Simulation summary

formula & symmetry & system & functional & remark & result \\
\hline
Ba7PdB6O18 & No. 148 & mobile electrons & r2SCAN + spin-orbit coupling & The electrons are so heavy that they may hop rather than move in bands, which the calculation assumes & absolute Seebeck coefficient S(T = 300 K) at doping level N = 1e+18 cm⁻³ -781 μV K⁻¹; absolute Seebeck coefficient S(T = 300 K) at doping level N = 1e+19 cm⁻³ -583 μV K⁻¹; absolute Seebeck coefficient S(T = 300 K) at doping level N = 1e+20 cm⁻³ -384 μV K⁻¹; absolute Seebeck coefficient S(T = 300 K) at doping level N = 1e+21 cm⁻³ -177 μV K⁻¹ \\
ordered CdTe0.2S0.8 & No. 160 & mobile electrons & r2SCAN + spin-orbit coupling & The undoped crystal's own electrons and holes change the coefficient by 10 μV/K or more up to 10¹⁸ per cm³ at 300 K, up to 10¹⁹ at 600 K and up to 10¹⁹ at 900 K, and the second set's often at heavier doping and lower temperature too. Those values hang on the gap, and on giving electrons and holes the same relaxation time. r2SCAN can close a real gap. HSE06 gives these bands a gap of 0.31 eV & absolute Seebeck coefficient S(T = 300 K) at doping level N = 1e+18 cm⁻³ -48 μV K⁻¹; absolute Seebeck coefficient S(T = 300 K) at doping level N = 1e+19 cm⁻³ -89 μV K⁻¹; absolute Seebeck coefficient S(T = 300 K) at doping level N = 1e+20 cm⁻³ -27 μV K⁻¹ \\
VZrO4F & No. 12 & positive charge carriers (holes) & HSE06 + spin-orbit coupling & The holes are so heavy that they may hop rather than move in bands, which the calculation assumes & absolute Seebeck coefficient S(T = 300 K) at doping level N = 1e+18 cm⁻³ 772 μV K⁻¹; absolute Seebeck coefficient S(T = 300 K) at doping level N = 1e+19 cm⁻³ 573 μV K⁻¹; absolute Seebeck coefficient S(T = 300 K) at doping level N = 1e+20 cm⁻³ 375 μV K⁻¹; absolute Seebeck coefficient S(T = 300 K) at doping level N = 1e+21 cm⁻³ 176 μV K⁻¹ \\
CdCu2GeSe2S2 & No. 42 & mobile electrons & HSE06 + spin-orbit coupling & - & absolute Seebeck coefficient S(T = 300 K) at doping level N = 1e+18 cm⁻³ -248 μV K⁻¹; absolute Seebeck coefficient S(T = 300 K) at doping level N = 1e+19 cm⁻³ -93 μV K⁻¹; absolute Seebeck coefficient S(T = 300 K) at doping level N = 1e+20 cm⁻³ -27 μV K⁻¹ \\
Be4Si2O7(OH)2 & Cmc21 & electrons & HSE06 + spin-orbit coupling & - & absolute Seebeck coefficient S(T = 300 K) at doping level N = 1e+18 cm⁻³ -409 μV K⁻¹; absolute Seebeck coefficient S(T = 300 K) at doping level N = 1e+19 cm⁻³ -218 μV K⁻¹; absolute Seebeck coefficient S(T = 300 K) at doping level N = 1e+20 cm⁻³ -71 μV K⁻¹ \\
HgKAs & No. 194 & mobile electrons & HSE06 + spin-orbit coupling & - & absolute Seebeck coefficient S(T = 300 K) at doping level N = 1e+18 cm⁻³ -260 μV K⁻¹; absolute Seebeck coefficient S(T = 300 K) at doping level N = 1e+19 cm⁻³ -140 μV K⁻¹; absolute Seebeck coefficient S(T = 300 K) at doping level N = 1e+20 cm⁻³ -45 μV K⁻¹ \\
Al2MgTe3Se & No. 1 & positive charge carriers (holes) & HSE06 + spin-orbit coupling & - & absolute Seebeck coefficient S(T = 300 K) at doping level N = 1e+18 cm⁻³ 507 μV K⁻¹; absolute Seebeck coefficient S(T = 300 K) at doping level N = 1e+19 cm⁻³ 314 μV K⁻¹; absolute Seebeck coefficient S(T = 300 K) at doping level N = 1e+20 cm⁻³ 160 μV K⁻¹; absolute Seebeck coefficient S(T = 300 K) at doping level N = 1e+21 cm⁻³ 77 μV K⁻¹ \\
NaAsS2 & No. 14 & positive charge carriers (holes) & HSE06 + spin-orbit coupling & - & absolute Seebeck coefficient S(T = 300 K) at doping level N = 1e+18 cm⁻³ 548 μV K⁻¹; absolute Seebeck coefficient S(T = 300 K) at doping level N = 1e+19 cm⁻³ 352 μV K⁻¹; absolute Seebeck coefficient S(T = 300 K) at doping level N = 1e+20 cm⁻³ 178 μV K⁻¹; absolute Seebeck coefficient S(T = 300 K) at doping level N = 1e+21 cm⁻³ 84 μV K⁻¹ \\
C16H16I2O14Zn2 & C2 & holes & r2SCAN + spin-orbit coupling & The holes are so heavy that they may hop rather than move in bands, which the calculation assumes & absolute Seebeck coefficient S(T = 300 K) at doping level N = 1e+18 cm⁻³ 671 μV K⁻¹; absolute Seebeck coefficient S(T = 300 K) at doping level N = 1e+19 cm⁻³ 473 μV K⁻¹; absolute Seebeck coefficient S(T = 300 K) at doping level N = 1e+20 cm⁻³ 274 μV K⁻¹; absolute Seebeck coefficient S(T = 300 K) at doping level N = 1e+21 cm⁻³ 66 μV K⁻¹ \\
phenakite (beryllium silicate) & - & positive charge carriers (holes) & HSE06 + spin-orbit coupling & - & absolute Seebeck coefficient S(T = 300 K) at doping level N = 1e+18 cm⁻³ 695 μV K⁻¹; absolute Seebeck coefficient S(T = 300 K) at doping level N = 1e+19 cm⁻³ 497 μV K⁻¹; absolute Seebeck coefficient S(T = 300 K) at doping level N = 1e+20 cm⁻³ 305 μV K⁻¹; absolute Seebeck coefficient S(T = 300 K) at doping level N = 1e+21 cm⁻³ 144 μV K⁻¹ \\
L12 scandium trialuminide & No. 221 & positive charge carriers (holes) & r2SCAN + spin-orbit coupling & The undoped crystal's own electrons and holes change the coefficient by 10 μV/K or more up to 10²¹ per cm³ at 300 K, up to 10²¹ at 600 K and up to 10²¹ at 900 K, and the second set's often at heavier doping and lower temperature too. Those values hang on the overlap, and on giving electrons and holes the same relaxation time. r2SCAN can close a real gap. HSE06 gives these bands no gap & absolute Seebeck coefficient S(T = 300 K) at doping level N = 1e+18 cm⁻³ 1 μV K⁻¹; absolute Seebeck coefficient S(T = 300 K) at doping level N = 1e+19 cm⁻³ 1 μV K⁻¹; absolute Seebeck coefficient S(T = 300 K) at doping level N = 1e+20 cm⁻³ 1 μV K⁻¹; absolute Seebeck coefficient S(T = 300 K) at doping level N = 1e+21 cm⁻³ 1 μV K⁻¹ \\
LiP5 & No. 33 & mobile electrons & HSE06 + spin-orbit coupling & - & absolute Seebeck coefficient S(T = 300 K) at doping level N = 1e+18 cm⁻³ -506 μV K⁻¹; absolute Seebeck coefficient S(T = 300 K) at doping level N = 1e+19 cm⁻³ -310 μV K⁻¹; absolute Seebeck coefficient S(T = 300 K) at doping level N = 1e+20 cm⁻³ -128 μV K⁻¹; absolute Seebeck coefficient S(T = 300 K) at doping level N = 1e+21 cm⁻³ -59 μV K⁻¹ \\